DFT (PBEsol) run on Lu1 Nb1 O8 Sc1 Ta1 [P2] finished: volume of the unit cell = 143.3 Å³, number of atoms in the cell = 12
r2SCAN meta-GGA run on hexagonal Laves phase zirconium dialuminide finished: volume of the unit cell = 211.0 Å³, number of atoms in the cell = 12
r2SCAN meta-GGA run on Nb2 Ru1 Te4 [C2/m] finished: volume of the unit cell = 323.8 Å³, number of atoms in the cell = 14, volume per atom = 23.13 Å³
PET-OMAD-S (machine-learned potential) run on In7P4As3 [Cm] finished: volume of the unit cell (28 atoms) = 743.9 Å³
r2SCAN meta-GGA run on Co8 Li1 Ni23 [P4/mmm] finished: volume of the unit cell = 341.4 Å³, number of formula units Z = 1
PET-OMat-S (machine-learned potential) run on Al2 Ga2 P3 Sb1 [Cm] finished: volume of the unit cell = 366.9 Å³, number of atoms in the cell = 16, volume per atom = 22.93 Å³
r²SCAN+U+rVV10 run on Br6 Pt1 V2 [P-31m] finished: volume of the unit cell = 230.1 Å³, number of formula units Z = 1, volume per atom = 25.57 Å³
r²SCAN+D3(BJ) run on antimony (Sb) [Imma] finished: volume of the unit cell = 121.3 Å³, number of atoms in the cell = 4
r2SCAN meta-GGA run on TbMn4Al8 [I4/mmm] finished: volume of the unit cell (26 atoms) = 402.5 Å³
SevenNet-l3i5 (machine-learned potential) run on Ag1 Au1 Na2 Zn2 [P-6m2] (remark: doubtful: it relaxed to a cell whose proportions differ from the given one's by over 8%) finished: volume of the unit cell = 116.1 Å³, number of atoms in the cell = 6
MACE-MPA-0 (machine-learned potential) run on InGaNSb [P3m1] finished: volume of the unit cell (8 atoms) = 167.3 Å³, volume per atom = 20.91 Å³
SevenNet-l3i5 (machine-learned potential) run on Hf1 O6 Pb2 Zr1 [Fm-3m] finished: volume of the unit cell = 585.3 Å³, number of formula units Z = 4, volume per atom = 14.63 Å³
r2SCAN meta-GGA run on Ir1 O16 Zr7 [P1] finished: volume of the unit cell = 275.0 Å³, number of formula units Z = 1
HSE06+D3 run on ilmenite-type TiSnO3 [R-3] finished: volume of the unit cell (hexagonal axes) = 438.0 Å³, number of atoms in the cell = 30
r2SCAN meta-GGA run on Cr1 Fe2 Si3 [Cmmm] finished: volume of the unit cell (Z = 2) = 163.5 Å³
r²SCAN+U run on Ca2 Mn1 Nb1 O6 [P-1] finished: volume of the unit cell (Z = 2) = 234.2 Å³, volume per atom = 11.71 Å³
r²SCAN+rVV10 run on Co3 Nb1 P2 [Pm] finished: volume of the unit cell (Z = 13) = 905.6 Å³
DFT (PBEsol) run on lithium indium diselenide (LiInSe2) [R-3m] finished: volume of the unit cell (hexagonal axes) = 253.3 Å³, number of formula units Z = 3, volume per atom = 21.10 Å³
r²SCAN+rVV10 run on Ag3 Sn1 Te4 [Pmn21] finished: volume of the unit cell = 513.1 Å³, number of atoms in the cell = 16, volume per atom = 32.07 Å³
r2SCAN meta-GGA run on Mg1 Zn5 [P-6m2] finished: volume of the unit cell (Z = 1) = 91.92 Å³
HSE06 hybrid DFT run on Sr3Ga2Ge4O14 [C2] finished: volume of the unit cell (Z = 2) = 604.4 Å³
DFT (PBEsol) run on Pd1 Ru1 Ti4 [P4/mmm] finished: volume of the unit cell = 90.43 Å³, number of atoms in the cell = 6, volume per atom = 15.07 Å³
r2SCAN meta-GGA run on Hf8Pt3B6 [Cmmm] finished: volume of the unit cell (Z = 2) = 482.8 Å³
DFT (PBE) run on rutile hafnium oxide finished: volume of the unit cell (6 atoms) = 77.03 Å³
PET-OMat-S (machine-learned potential) run on Hf2Ni2Zn3 [C2/m] finished: volume of the unit cell (14 atoms) = 214.0 Å³
r²SCAN+D3(BJ)-ATM run on indium niobate (InNbO4) [Pnc2] finished: volume of the unit cell = 145.0 Å³, number of formula units Z = 2
r²SCAN+U+rVV10 run on Cl2 I1 Ti1 [P-1] finished: volume of the unit cell = 234.8 Å³, number of formula units Z = 2
r2SCAN meta-GGA run on Ga3 Ti4 Zn1 [Fmmm] finished: volume of the unit cell (Z = 4) = 491.5 Å³, volume per atom = 15.36 Å³
r2SCAN meta-GGA run on Ba1 Li1 O4 V1 [Cc] finished: volume of the unit cell (28 atoms) = 423.1 Å³, volume per atom = 15.11 Å³
DFT (PBEsol) run on TiTaCo3Al3 [P-4m2] finished: volume of the unit cell = 105.6 Å³, number of atoms in the cell = 8
r2SCAN meta-GGA run on Pd4 Y3 [R-3] finished: volume of the unit cell (hexagonal axes, 42 atoms) = 864.4 Å³, volume per atom = 20.58 Å³
r²SCAN+rVV10 run on thallium selenite (Tl2SeO3) [Cm] finished: volume of the unit cell = 469.7 Å³, number of atoms in the cell = 24, volume per atom = 19.57 Å³